RbSb (P2_12_12_1) by DFT-r2SCAN → calculated lowest direct band-gap energy E_dir 0.828 eV [measured: band gap = 0.88 eV]
Ge2Bi2S2Te3 (R3m) by DFT-HSE06 → calculated lowest direct band-gap energy E_dir 1.014 eV
BaCu2GeS3Se (P1) by DFT-PBEsol → calculated lowest direct band-gap energy E_dir 0.800 eV
CSe2 (R-3c) by DD-RSH-CAM → calculated lowest direct band-gap energy E_dir 4.056 eV